* Al1 Nb1 Ru2 [Fm-3m]: GGA-PBEsol (remark: doubtful) electron-phonon coupling constant λ 0.066, electron MFP at 300 K 33.24 nm
* As1 In3 N1 Sb1 [P3m1], uniaxial [1-100] strain of +1%, laterally clamped: r²SCAN (remark: doubtful) electron-phonon coupling constant λ 0.338, electron MFP at 300 K 6.615 nm